{"formula": "Ba3MgZn2", "sg": "P4/mmm, no. 123", "xc": "DFT-r2SCAN", "resistivity times mean free path along worst axis [×10⁻¹⁶ Ω m²]": 20.1}
{"formula": "β-gallia", "sg": "C2/m, no. 12", "case": "at 15 GPa", "xc": "DFT-PBEsol", "lowest optical phonon at the zone centre (negative if imaginary) [cm⁻¹]": 100.5, "mean lattice thermal conductivity at 300 K [W/(m K)]": 20.38, "mean lattice thermal conductivity at 300 K with a single isotope of each element [W/(m K)]": 20.64, "experiment": "Ga2O3 (β, C2/m) at ambient pressure: thermal conductivity = 21 W/(m K)"}
{"formula": "ZrTiPdIn", "sg": "P4mm, no. 99", "xc": "DFT-r2SCAN", "elastic constant (C11) [GPa]": 151, "elastic constant (C12) [GPa]": 76.3, "elastic constant (C13) [GPa]": 113, "elastic constant (C33) [GPa]": 145, "elastic constant (C44) [GPa]": 71.3, "elastic constant (C66) [GPa]": 40.0}
{"formula": "Ba2NbSbO6", "sg": "Pmmn, no. 59", "xc": "DFT-r2SCAN", "remark": "has imaginary modes", "electronic permittivity": 4.75, "refractive index": 2.18, "birefringence": 0.237, "reflectance below the gap": 0.138, "electronic polarisability [Å³ per formula unit]": 21.5, "highest polar longitudinal frequency [cm-1]": 809}
{"formula": "Ti7Sn16TeO48", "sg": "Cmmm, no. 65", "xc": "DFT-HSE06", "formation energy [eV per atom]": -2.0}
{"formula": "ordered CuGa0.5Al0.5SeS", "sg": "C2, no. 5", "case": "at T = 600 K", "xc": "DFT-r2SCAN", "lattice thermal conductivity (a) [W/(m K)]": 2.8, "lattice thermal conductivity (b) [W/(m K)]": 2.9, "lattice thermal conductivity (c) [W/(m K)]": 3.0}
{"formula": "NbGaSi", "sg": "Cmcm", "xc": "DFT-r2SCAN", "calculated band gap [eV]": 0.0}
{"formula": "Ba2InSnO6", "sg": "Fm-3m", "xc": "DFT-r2SCAN", "bulk modulus [GPa]": 129}
{"formula": "Y0.5Gd1.5BiO2", "sg": "I4/mmm, no. 139", "case": "random mixed crystal", "xc": "DFT-r2SCAN", "mean nearest neighbour distances (Gd–O) [Å]": 2.26, "mean nearest neighbour distances (Y–O) [Å]": 2.23}
{"formula": "Fd-3m C(100) on I4mm Pb2ZrTiO6(110) [perovskite (100)]", "xc": "r²SCAN+rVV10", "shortest distance across [Å]": 1.43}
{"formula": "Li3Rh2Ga3", "sg": "R3m, no. 160", "xc": "DFT-r2SCAN", "resistivity times mean free path along worst axis [×10⁻¹⁶ Ω m²]": 28.6}
{"formula": "LaPdSb2", "sg": "P4/nmm, no. 129", "case": "neutral vacancy on the Pd sublattice (VPd), in the palladium-rich limit", "xc": "r²SCAN+rVV10", "unrelaxed formation energy [eV]": 1.07, "change of net moment [μB]": 0.0}
{"formula": "CrNb2Se4", "sg": "C2/m, no. 12", "xc": "DFT-r2SCAN", "formation energy [eV per atom]": -1.0}
{"formula": "MoSe0.229S1.771", "sg": "R3m, no. 160", "case": "random mixed crystal", "xc": "DFT-HSE06", "gaps to the conduction edge at other points (near k = (0.33, 0.34, 0.5)) [eV]": 1.45, "gaps to the conduction edge at other points (near k = (0.18, 0.18, 0)) [eV]": 1.49}
{"formula": "Li2NiP2", "sg": "P4/mbm, no. 127", "xc": "DFT-r2SCAN", "interband ε2 (0.5 eV)": 9.6, "interband ε2 (0.75 eV)": 3.5, "interband ε2 (1 eV)": 2.9, "interband ε2 (1.25 eV)": 2.6, "interband ε2 (1.5 eV)": 2.7, "interband ε2 (2 eV)": 3.8}
{"formula": "Sc4Ru2PtSn", "sg": "R-3m, no. 166", "xc": "DFT-r2SCAN", "mean interband ε2 from 800 to 2500 nm": 52}